At the r2SCAN meta-GGA level, Gd₂Fe₃Ni₇ [C2/m] shows a site magnetic moment (max.) of 7.20 μB, a saturation magnetic polarisation Js of 0.23 T, a magnitude of the spin polarization at the Fermi level of 54 % and an energetic preference for ferromagnetism over the lowest-lying alternative ordering of -40 meV per magnetic atom. At the r2SCAN meta-GGA level, NbPd₁₄Sb [P4/mmm] shows a DOS at the Fermi level of 0.77 per eV per atom. According to HSE06 hybrid DFT, BaCaP₄O₁₂ [P2₁/c] has a calculated smallest valence-to-conduction band separation at the same k-point of 7.60 eV and a calculated Eg (with SOC) of 7.57 eV. According to r2SCAN with HSE06's shift, glassy 43.9Nb₂O₅·37.4SiO₂·18.7ZrO₂ (remark: a learned potential made the glass) has a calculated Eg (Tauc) of 4.359 eV and an optical constant n at 633 nm of 2.002. At the r2SCAN+U level, CaFeSn(PO₄)₃ [R3c] shows a compression modulus of 133 GPa. At the PBEsol+DMFT level, Sb substituting for Mn in MnIn2GeO6 [R3] (1 in 4) shows a largest lasting magnetic moment of any d shell in the paramagnetic regime of 4.851 μB and a maximum instantaneous local moment of a d shell of 4.866 μB. According to r2SCAN meta-GGA, InTi4N5 [C2/m] has an average volume per atom of 11.3 Å^3/atom. At the HSE12s level, GaAl₃N₂P₂ [P3m1] (+3% biaxial strain in the (0001) plane) shows a calculated minimum direct band gap of 0.332 eV.